r²SCAN gives PbAg2S3 (#9) a volume of the conventional unit cell (Z = 4) of 608.4 Å³.
r²SCAN gives TiTa3 (#65) a volume of the conventional unit cell of 143.3 Å³ and a number of atoms in the cell of 8.
r²SCAN gives Fe6H (C2/m) a volume of the conventional unit cell of 145.0 Å³ and a number of formula units Z of 2.
r²SCAN predicts that Sn2Pd (#225) has a volume of the conventional unit cell (12 atoms) of 271.9 Å³ and a volume per atom of 22.66 Å³.
r²SCAN predicts that InCuSrSeS2 (#36) has a volume of the conventional unit cell of 522.3 Å³ and a number of atoms in the cell of 24.
HSE06+D3 gives Sr2SCl2 (P-3m1) a volume of the conventional unit cell (5 atoms) of 148.4 Å³.
r²SCAN predicts that Ga3In2P5 (#8) has a volume of the conventional unit cell of 445.5 Å³ and a number of formula units Z of 2.
OFR2 gives Al3RhRu3Ta (#38) a volume of the conventional unit cell (16 atoms) of 220.6 Å³.
rSCAN predicts that GaIn3P2Sb2 (#25) has a volume of the conventional unit cell of 228.8 Å³ and a number of formula units Z of 1.
SevenNet-0 (machine-learned potential) predicts that Ga4Sc2Hf (#71) has a volume of the conventional unit cell of 264.1 Å³ and a number of atoms in the cell of 14.
r²SCAN gives Cr2PdO6 (#65) a volume of the conventional unit cell of 351.7 Å³, a number of atoms in the cell of 36 and a volume per atom of 9.770 Å³.
r²SCAN gives Lu5Zr3Co16 (P3m1) a volume of the conventional unit cell of 346.3 Å³, a number of atoms in the cell of 24 and a volume per atom of 14.43 Å³.
optB86b-vdW gives HgZnAg2Pd4 (#123) a volume of the conventional unit cell of 127.8 Å³ and a number of formula units Z of 1.
LDA predicts that Ru (#225) has a volume of the conventional unit cell (4 atoms) of 52.71 Å³ and a volume per atom of 13.18 Å³.
r²SCAN+rVV10 predicts that Na2ZnS2 (Ibam) has a volume of the conventional unit cell of 407.4 Å³ and a number of formula units Z of 4.
HSE06 gives In2YRbF6 (#146) (remark: doubtful) a volume of the conventional unit cell (hexagonal axes, Z = 3) of 716.8 Å³.